First-principles data

Q: What does r2SCAN+rVV10 give for rhombohedral Sb$_4$Te$_3$ (space group R-3m, no. 166)?
A: The magnetic moment per atom is 0.00 Bohr magnetons per atom.

Q: What does r2SCAN give for hexagonal Hf-Ti-Zn compound Hf$_2$TiZn$_6$ (space group P6/mmm, no. 191)?
A: The magnetic moment per atom is 0.00 Bohr magnetons per atom.

Task: estimate the r2SCAN+rVV10 result for V2O5·3H2O (space group C2).
Answer: magnetic moment per atom 0.00 Bohr magnetons per atom

Task: estimate the r2SCAN result for CoPdPt2 (space group P4/mmm).
Answer: magnetic moment per atom 0.77 Bohr magnetons per atom

Q: What does r2SCAN+rVV10 give for monoclinic MnSbTe$_2$I (space group C2/m, no. 12)?
A: The magnetic moment per atom is 0.00 Bohr magnetons per atom.

Task: estimate the HISS result for tetragonal cesium nickel chloride (Cs$_2$NiCl$_5$) (space group P4/mmm, no. 123).
Answer: magnetic moment per atom 0.00 Bohr magnetons per atom

Q: What does LDA give for spinel nickel orthogermanate?
A: The magnetic moment per atom is 0.57 Bohr magnetons per atom.

Q: What does r2SCAN give for tetragonal LuU$_4$O$_4$S$_5$ (space group I4/mmm, no. 139)?
A: The magnetic moment per atom is 0.63 Bohr magnetons per atom.

Task: estimate the r2SCAN result for Co3Sn2S2 (space group R-3m).
Answer: magnetic moment per atom 0.14 Bohr magnetons per atom
In experiments on it, the saturation moment per atom is 0.13 μB (shandite).

Task: estimate the PBEsol result for FeNi4 (space group Immm).
Answer: magnetic moment per atom 1.02 Bohr magnetons per atom
Experimentally, FeNi4 (fcc, Fm-3m) has a saturation moment per atom of 1 μB (0 K).

Q: What does HSE06 give for cubic cobalt silicide (Co$_{11}$Si$_5$) (space group Pm-3m, no. 221)?
A: The magnetic moment per atom is 0.69 Bohr magnetons per atom.

Task: estimate the r2SCAN result for LaMn5Ge3 (space group Cmcm).
Answer: magnetic moment per atom 0.00 Bohr magnetons per atom

Task: estimate the r2SCAN+U result for orthorhombic manganese hafnium tantalum oxide (Mn$_2$HfTaO$_8$) (space group Cmmm, no. 65).
Answer: magnetic moment per atom 0.00 Bohr magnetons per atom

Task: estimate the r2SCAN result for orthorhombic iron distannide (space group Fddd, no. 70).
Answer: magnetic moment per atom 0.77 Bohr magnetons per atom

Task: estimate the r2SCAN+U result for CsBaCoF6 (space group F-43m).
Answer: magnetic moment per atom 0.00 Bohr magnetons per atom

Task: estimate the r2SCAN result for Hf6CrAl2 (space group P-62m).
Answer: magnetic moment per atom 0.00 Bohr magnetons per atom